Simulation summary

crystal  symmetry  system  method  transition level above valence band (0/-1) [eV]  transition level below conduction band (0/-1) [eV]
Ba2CaBi2  Cmc21, no. 36  K(Ba), position 4a, x/a = 0, y/b = 0.04, z/c = 0  r2SCAN+rVV10 with HSE06 band edges  0.04  1.32